Simulation summary

Compound  Symmetry  Method  Result
CdZnO2  P2  r2SCAN  a 4.907 angstrom; unit-cell parameter b 4.851 angstrom; c 7.455 angstrom
Zr-V-Cr compound ZrVCr₄  F4̄3m  HSE06  theoretical band gap 0.00 eV